Calculated properties

Task: estimate the rSCAN result for monoclinic LiAs3 (C2/m).
Answer: unit-cell volume (8 atoms) 159.4 Å³

Task: estimate the HSE06 result for LiLuF4 (I41/a).
Answer: unit-cell volume (Z = 4) 279.4 Å³